Simulation summary

La2Pd4Ga3Si in P-4m2; PBEsol; conventional cell volume (10 atoms) 188.1 Å³; volume per atom 18.81 Å³